DFT results

Compound	Space group	System	Functional	Remark	Result
Cs2NaIrCl6	#225	-	r2SCAN	-	lowest optical phonon frequency at Γ (imaginary shown as negative) 53.49 cm⁻¹; ε∞ (isotropic average) 3.074; directionally averaged long-wavelength refractive index 1.753; birefringence (ne − no) 0.000
Ca3Ni3PdO8	#166	-	r2SCAN+U	-	single-crystal elastic constant C11 249 GPa; single-crystal elastic constant C12 98.4 GPa; single-crystal elastic constant C13 86.8 GPa; single-crystal elastic constant C33 236 GPa; single-crystal elastic constant C44 77.8 GPa; single-crystal elastic constant C14 -6.4 GPa
AlN	-	C-Be pair (C(N)–Be(Al))	HSE06	shallow levels aren't counted	minimum stable charge -2 e
KNaAgSb	#11	-	r2SCAN with spin–orbit coupling	-	spin splitting ΔEVB 0.00 meV; spin-splitting coefficient αVB 0.00 eV Å; spin splitting ΔCB 0.00 meV; conduction band spin splitting parameter αc 0.00 eV Å
ordered FeGe0.2Si0.8	#19	-	r2SCAN	-	ΔHf -0.2 eV per atom
Ti3Os	#71	-	PET-OMat-S (machine-learned potential)	-	lowest optical phonon frequency at Γ (imaginary shown as negative) 144.3 cm⁻¹
NaNiHP2O7	#2	-	r2SCAN+U	-	principal EFG component Vzz at the Na site 1.05 ×10²¹ V/m²; electric field gradient asymmetry η at the sodium nucleus 0.18; absolute value of eQV_zz/h at the sodium nucleus 2.64 MHz; highest NQR transition frequency for Na 1.33 MHz; principal EFG component Vzz at the Ni site 1.66 ×10²¹ V/m²; electric field gradient asymmetry η at the nickel nucleus 0.25
Sr2Pt3AlGe4	#115	-	r2SCAN	-	theoretical band-gap energy (incl. SOC) 0.00 eV
plattnerite (PbO2)	-	temperature: 300 K	r2SCAN	-	force from third-order IFCs as % of that from second-order IFCs at classical thermal displacements 16; percent of heat-carrying phonon scattering due to four-phonon processes 11; percentage of κ_lat carried by phonon coherences 2
GeO	-	two-dimensional (2D) nanosheet	PBEsol	-	electron affinity 3.5 eV
SrMoF6	#12	-	r2SCAN+U shifted to the HSE06 gap	-	theoretical energy difference ΔE (absorption onset minus band gap) 2.31 eV; energy at which direct absorption first reaches 10 per micrometre 6.10 eV; α_dir(589 nm) 0.00 per μm; ideal solar cell efficiency η (thickness L = 0.5 μm, direct absorption) 0.1 %
LuFePoO6	#163	-	r2SCAN+U shifted to the HSE06 gap	-	no(589 nm) 2.30; refractive index for 589 nm light polarised parallel to the c-axis 2.17